DFT results

Formula, Method, Remark, Result
vanadium dihydride (111) on Mg₃Nb₆O₁₁(0001), r2SCAN+rVV10 with HSE06 band edges, this method failed a lab check: a barrier's change between two metals on one substrate, electron barrier 0.77 eV; hole barrier 0.41 eV
ruthenium(0001) on a lanthanum oxide (0001) substrate, r2SCAN+rVV10 with HSE06 band edges, -, electron barrier 2.29 eV
"silver(111) on rubidium trisulfide (010), fit 4", r2SCAN+rVV10 with HSE06 band edges, this method failed a lab check: a barrier's change between two metals on one substrate, electron barrier 0.394 eV; hole barrier 2.00 eV
"Im-3m Ta(111) on R-3m RbTmS2(0001), fit 2", r2SCAN+rVV10 with HSE06 band edges, this method failed a lab check: a barrier's change between two metals on one substrate; 4f levels left out, electron barrier 2.87 eV; hole barrier 0.317 eV